DFT results

[HISS] CdZn3Te4 (space group R3m), (11-20) surface, 6.5 Å film: conduction band minimum below the vacuum level = 3.36 eV
[TASK] ordered AuBr₀.₅I₀.₅ (space group P4₂cm), free-standing 2D crystal, 2L (remark: doubtful): conduction band minimum below the vacuum level = 2.52 eV
[r2SCAN] Ca₂VO₄ (space group Pbam), (010) face, 9.2 Å thin film: conduction band minimum below the vacuum level = 1.76 eV
[r2SCAN] K₃ZnH₅ (space group I4/mcm), (110) face, top layer a half-occupied layer of K₂H₂, then K, from the bulk band edges: conduction band minimum below the vacuum level = 0.17 eV
[HSE06] scheelite-type calcium selenate, (101) face, top layer Ca, then O, from the bulk band edges: conduction band minimum below the vacuum level = 1.93 eV
[r²SCAN+rVV10] NH4Sn(SO4)F (space group P21/c), (001) surface, ending in HO (out of HO2) over O, NS (out of NHS), H (out of NHS), O, 2 H, F, O (out of HO2), Sn, Sn, HO2, F, O, 2 H, O, NHS, NHS, O, 2 H, O, F, HO2 and Sn, from the bulk band edges: conduction band minimum below the vacuum level = 2.85 eV
[LDA] ordered GaAs₀.₅Sb₀.₅ (space group Pmn2₁), (110) face, 8.1 Å thin film: conduction band minimum below the vacuum level = 4.24 eV
[r2SCAN] calcium nitride hydride (Ca₂NH) (space group R3̄m), (112̄0) face, 3.5 Å thin film: conduction band minimum below the vacuum level = 1.02 eV